Computed values

| Compound | Symmetry | Theory | Elastic constant (C15) [GPa] |
|---|---|---|---|
| BaSr(SeO4)2 | R-3 | r²SCAN | -4.7 |